Calculated properties

Within r²SCAN+D3(BJ), a nanosheet of lithium hydroxide in #129 (4 monolayers) is found to have an energy of cleavage of 0.46 J/m2.

A sheet of GeSSe in P3m1 (2 layers) was studied in LDA, where its energy of cleavage equals 0.20 J/m2.

A sheet of alpha-GeSe in Pnma (1 layer) was studied in LDA (remark: doubtful), where its energy of cleavage equals 0.40 J/m2.

A nanosheet of boron nitride in #187 (1 monolayer) was studied in LDA, where its energy of cleavage equals 0.16 J/m2.

Within PET-OMat-S+D3(BJ) (machine-learned potential), a nanosheet of 4H-tin disulfide (3 monolayers) is found to have an energy of cleavage of 0.33 J/m2.

A nanosheet of rhombohedral graphite (carbon) in #166 (4 monolayers) was studied in LDA, where its energy of cleavage equals 0.14 J/m2.

Within rev-vdW-DF2, a nanosheet of O2PbSn in #99 (1 monolayer) is found to have an energy of cleavage of 0.44 J/m2.

Within PET-OMat-S+D3(BJ) (machine-learned potential), a nanosheet of HfSSe in #12 (3 monolayers) is found to have an energy of cleavage of 0.42 J/m2.

A nanosheet of S5SeSn2Ta in #8 (1 monolayer) was studied in r²SCAN+rVV10, where its energy of cleavage equals 0.26 J/m2.

A nanosheet of HfS4Zr in #12 (3 monolayers) was studied in PET-OMAD-S+D3(BJ) (machine-learned potential), where its energy of cleavage equals 0.72 J/m2.

A nanosheet of silver nitrite in #44 (3 monolayers) was studied in PBE+D3(BJ), where its energy of cleavage equals 0.38 J/m2.

Within PET-MAD-S 1.6+D3(BJ) (machine-learned potential), a nanosheet of SSb4Se2Te3 in #8 (1 monolayer) is found to have an energy of cleavage of 0.33 J/m2.

Within r²SCAN+rVV10, a nanosheet of MoS2Se2Sn in #6 (2 monolayers) is found to have an energy of cleavage of 0.37 J/m2.

Within SevenNet-l3i5+D3(BJ) (machine-learned potential), a nanosheet of tin dioxide in #164 (1 monolayer) is found to have an energy of cleavage of 0.32 J/m2.

A nanosheet of Hf2I3P3 in #6 (2 monolayers) was studied in PBE+D3(BJ) (remark: doubtful: differences from other cells or methods may come from unequal k-meshes, smearings or other settings), where its energy of cleavage equals 0.50 J/m2.

Within MACE-MPA-0+D3(BJ) (machine-learned potential), a nanosheet of AsBrZr in #156 (5 monolayers) is found to have an energy of cleavage of 0.56 J/m2.

Within PBE+D3(BJ), a sheet of Hf3TaS3Se5 in Pm (1 layer) is found to have an energy of cleavage of 0.45 J/m2.

A sheet of Zn2PBr in R3m (2 layers) was studied in PET-OMat-S+D3(BJ) (machine-learned potential), where its energy of cleavage equals 0.31 J/m2.

Within PBE+D3(BJ), a nanosheet of GaInSSe in #160 (3 monolayers) is found to have an energy of cleavage of 0.31 J/m2.

Within r²SCAN+D3(BJ), a nanosheet of gallium(II) sulfide in #186 (3 monolayers) is found to have an energy of cleavage of 0.27 J/m2.

A nanosheet of CaINiP in #160 (1 monolayer) was studied in LDA, where its energy of cleavage equals 0.18 J/m2.

A nanosheet of GeSSeSn in #26 (4 monolayers) was studied in rev-vdW-DF2 (remark: doubtful), where its energy of cleavage equals 0.50 J/m2.

A nanosheet of 1T-tantalum disulfide (4 monolayers) was studied in r²SCAN+D3(BJ), where its energy of cleavage equals 0.49 J/m2.

A nanosheet of Br3Cl3Ti2 in #146 (1 monolayer) was studied in PBE+D3(BJ), where its energy of cleavage equals 0.24 J/m2.

Within r²SCAN+D3(BJ)-ATM, a nanosheet of ClGaTe in #58 (2 monolayers) is found to have an energy of cleavage of 0.21 J/m2.

A nanosheet of NbSeTe in #186 (1 monolayer) was studied in rev-vdW-DF2, where its energy of cleavage equals 0.41 J/m2.

A sheet of ZrSnS2Se2 in Pm (2 layers) was studied in PBE+D3(BJ), where its energy of cleavage equals 0.38 J/m2.

Within LDA, a sheet of CuGaI4 in C2/m (3 layers) is found to have an energy of cleavage of 0.15 J/m2.

A nanosheet of bismuth telluride in #166 (1 monolayer) was studied in PBE+D3(BJ), where its energy of cleavage equals 0.46 J/m2.

A nanosheet of O3Pb2Sn in #11 (2 monolayers) was studied in rev-vdW-DF2, where its energy of cleavage equals 0.33 J/m2.

A nanosheet of MoSSe3W in #31 (1 monolayer) was studied in PET-OMat-S+D3(BJ) (machine-learned potential), where its energy of cleavage equals 0.54 J/m2.

A nanosheet of BiS3Sb in #8 (2 monolayers) was studied in PBE+D3(BJ), where its energy of cleavage equals 0.36 J/m2.